Computed values

Hf2TiB6 (space group P6/mmm) was studied in r²SCAN, where its magnetic moment equals 0.00 μB/formula unit. Within r2SCAN+U, BaCo2V2O8 (space group R-3) is found to have a magnetic moment per formula unit of 0.00 μB.